We ran PBE on PdNiGe2 (Pmn2_1, No. 31) and found that its cell volume V is 121.9 Å³, its number of atoms in the cell is 8 and its volume per atom is 15.24 Å³.